According to GFN1-xTB (tight binding), Ga2AlP3 [P3m1] has a unit cell volume of 265.4 Å³ and a number of atoms in the cell of 12.

According to HSE06, RbHg2InSe4 [I222, #23] has a unit cell volume of 541.0 Å³, a number of atoms in the cell of 16 and a volume per atom of 33.81 Å³.

According to PBEsol, SnCd4S2Te3 [R3m, #160] has a unit cell volume (hexagonal axes) of 943.5 Å³ and a number of atoms in the cell of 30.

According to vdW-DF-C09, Ir3Ru [P4/mmm] has a unit cell volume (4 atoms) of 55.70 Å³.

At the r2SCAN level, Nd2Au5Zn5 [Pmmm, #47] shows a unit cell volume of 227.0 Å³ and a number of atoms in the cell of 12.

According to r2SCAN+rVV10, Sn3(P2O7)2 [P-1] has a unit cell volume (Z = 1) of 317.5 Å³ and a volume per atom of 15.12 Å³.

At the PBEsol level, LaYGaGe [C2] shows a unit cell volume of 196.1 Å³, a number of formula units Z of 2 and a volume per atom of 24.51 Å³.

According to r2SCAN, Na2W3O9 [P-3m1, #164] has a unit cell volume (14 atoms) of 170.8 Å³.

According to r2SCAN, BaSrAl4O8 [P-31m, #162] has a unit cell volume of 190.1 Å³ and a number of atoms in the cell of 14.

According to PBE, NiRu [P4/mmm, #123] has a unit cell volume (Z = 1) of 24.82 Å³.

According to r2SCAN+U, FeNbF6 [P-1, #2] has a unit cell volume (Z = 1) of 114.2 Å³.

At the PBEsol level, HfGeSiO6 [P2, #3] shows a unit cell volume of 162.1 Å³, a number of atoms in the cell of 9 and a volume per atom of 18.01 Å³.

At the r2SCAN+rVV10 level, NbOTe4Cl4 [P-1, #2] shows a unit cell volume of 1156 Å³ and a number of atoms in the cell of 40.

According to PBE, LiCe2ZnIn2 [P-6m2, #187] has a unit cell volume of 142.3 Å³ and a number of formula units Z of 1.

At the PBEsol level, Ba2Ir2SO3 [Pm, #6] shows a unit cell volume (Z = 1) of 149.0 Å³.

According to PET-MAD-S 1.6 (machine-learned potential), Zn3S2Se [Imm2, #44] has a unit cell volume (12 atoms) of 247.0 Å³.

At the r2SCAN level, Ni2Pd8Cu [C2/m, #12] shows a unit cell volume (Z = 2) of 309.1 Å³.

At the r2SCAN level, WMoGe2Si2 [Amm2, #38] shows a unit cell volume (12 atoms) of 170.5 Å³.

At the MACE-MPA-0 (machine-learned potential) level, NiPbO3 [R-3] shows a unit cell volume (hexagonal axes, 30 atoms) of 482.2 Å³ and a volume per atom of 16.07 Å³.

According to MACE-MPA-0 (machine-learned potential), tantalum dioxybromide [P4/mmm, #123] has a unit cell volume of 80.57 Å³ and a number of formula units Z of 1.

According to r2SCAN+rVV10, Na4W11Si18 [P4/nmm, #129] has a unit cell volume of 1034 Å³ and a number of atoms in the cell of 66.

At the r2SCAN level, Cu2HgSiTe2Se2 [C2, #5] shows a unit cell volume of 402.2 Å³, a number of atoms in the cell of 16 and a volume per atom of 25.14 Å³.

According to MACE-MPA-0 (machine-learned potential), Mn4GaC2As [P-6m2] has a unit cell volume of 87.94 Å³, a number of formula units Z of 1 and a volume per atom of 10.99 Å³.

At the r2SCAN+U level, BaPbCr2O5 [P-1, #2] shows a unit cell volume (18 atoms) of 270.9 Å³ and a volume per atom of 15.05 Å³.